First-principles data

Formula & Method & Emission energy [eV] \\
\hline
{Y9Sr3}[Al6Mg2](Si5Al4Ga3)O48:Ce & ΔSCF with PBEsol & 2.379 \\